Q: What does r²SCAN+rVV10 give for a cubic ThN(111)/tetragonal Mo2N(001) stack, fit 3?
A: The W_sep is 3.42 J/m², the shortest interatomic distance across the interface is 2.53 Å and the Φ(ThN) − Φ(Mo2N) is -0.0626 eV.

Q: What does r²SCAN+rVV10 give for R-3m Al4C3(0001) on P4/nmm ThOTe(001)?
A: The W_sep is 0.384 J/m², the shortest interatomic distance across the interface is 3.02 Å and the interfacial dipole is -0.695 eV.

Task: estimate the r²SCAN+rVV10 result for a bcc Cr(110)/hexagonal WC(10-10) stack.
Answer: W_sep 5.77 J/m², shortest interatomic distance across the interface 1.89 Å and Φ(Cr) − Φ(WC) -0.742 eV

Q: What does r²SCAN+rVV10 give for a tetragonal Zr3GeO8(001)/sillenite-type Bi12GeO20(100) stack?
A: The W_sep is 1.17 J/m², the shortest interatomic distance across the interface is 2.10 Å and the interfacial dipole is 1.22 eV.

Q: What does r²SCAN+rVV10 give for P-3m1 SnSe2(0001) on Pna21 MgGeN2(100)?
A: The W_sep is 0.630 J/m², the shortest interatomic distance across the interface is 1.91 Å and the interfacial dipole is 0.927 eV.

Task: estimate the r²SCAN+rVV10 result for an Ag(001)/Re-terminated ReB2(0001) (rhenium diboride type) stack.
Answer: W_sep 2.85 J/m², work of adhesion (capped at twice the metal surface energy) 2.59 J/m², contact angle 0 ° and equilibrium interface separation deq 2.40 Å

Task: estimate the r²SCAN+rVV10 result for a tetragonal Ta2Ni(101)/cubic TiN(100) stack.
Answer: W_sep 3.32 J/m², shortest interatomic distance across the interface 1.96 Å and Φ(Ta2Ni) − Φ(TiN) 1.60 eV

Q: What does r²SCAN+rVV10 give for Fm-3m CoSi2(110) on Cm ScAl3N4(010) [wurtzite (11-20)], fit 2 (remark: this method failed a lab check: work of separation)?
A: The W_sep is 1.91 J/m².

Task: estimate the r²SCAN+rVV10 result for a 3C-Ag(111)/tetragonal KAlF4(001) stack (remark: this method failed a lab check: work of separation).
Answer: W_sep 0.187 J/m²

Task: estimate the r²SCAN+rVV10 result for P21/c Pt5Se4(001) on Pn-3m Ag2O(110) (remark: this method failed a lab check: work of separation).
Answer: W_sep 1.20 J/m²

Q: What does r²SCAN+rVV10 give for a tetragonal Li2CN2(101)/InSe(0001) (P-6m2) stack?
A: The W_sep is 0.248 J/m², the shortest interatomic distance across the interface is 2.73 Å and the interfacial dipole is -0.0518 eV.

Task: estimate the r²SCAN+rVV10 result for an Ag(111)/Mo2B(101) (CuAl2 type) stack.
Answer: W_sep 2.76 J/m², work of adhesion (capped at twice the metal surface energy) 2.48 J/m², contact angle 0 ° and equilibrium interface separation deq 2.21 Å